CdClF in P4/nmm / rev-vdW-DF2 / unit cell volume 96.72 Å³ / number of formula units Z 2
Sr2CuGe in Amm2 / rev-vdW-DF2 / unit-cell volume (8 atoms) 233.1 Å³
Cs2Fe2VO5(PO4) in C2/m / r2SCAN+U / unit cell volume (Z = 4) 963.6 Å³
Cu in Cmcm / SevenNet-l3i5 (machine-learned potential) / unit cell volume (4 atoms) 49.65 Å³
NaLi2Ge3SeS5 in P-1 / hybrid DFT (HSE06) / unit cell volume 563.5 Å³ / number of atoms in the cell 24
Cs5AgO2Se in P4/mmm / r2SCAN+rVV10 / unit-cell volume (Z = 1) 329.0 Å³
K2SrH2Br2 in P4/mmm / PBE+D3 / cell volume V 222.8 Å³ / number of formula units Z 1
TiAlRu2 in C2/m / hybrid DFT (HSE06) / conventional cell volume (8 atoms) 109.1 Å³